DFT results

barium aluminum tantalate in Fm3̄m by DFT (PBE) -> unit-cell volume (Z = 4) 522.7 Å³, volume per atom 13.07 Å³
ScBi2FeO6 in R3 by PBEsol+U -> unit cell volume (hexagonal axes) 389.0 Å³, number of formula units Z 3
Sr2MgAl in P4mm by HISS -> unit cell volume 140.1 Å³, number of atoms in the cell 4, volume per atom 35.02 Å³
Nb₆PdPt in Pm3̄ by revTPSS -> cell volume V (8 atoms) 137.8 Å³
AlBi₃Ga₃P in Cm by DFT (PBE) -> unit cell volume 478.4 Å³, number of atoms in the cell 16
Co4PtNi4 in I4/mmm by DFT (PBEsol) -> cell volume (Z = 2) 197.1 Å³
Bi₆CaS₄ in P3̄m1 by r2SCAN meta-GGA -> cell volume (Z = 4) 1335 Å³
Cd₂PbSSe₂ in P3̄m1 by revPBE -> volume of the unit cell (Z = 1) 151.7 Å³
PaPt₃ in P6₃/mmc by r2SCAN meta-GGA -> cell volume (Z = 2) 143.8 Å³
kesterite copper zinc germanium sulfide by HSE06 hybrid DFT -> cell volume V 302.8 Å³, number of formula units Z 2
tantalum pentoxide in Pmmn by r2SCAN meta-GGA -> volume of the unit cell 193.3 Å³, number of atoms in the cell 14
Hf₅O₃₆SiSr₂₄ in P3̄ by r2SCAN meta-GGA -> unit cell volume (66 atoms) 1017 Å³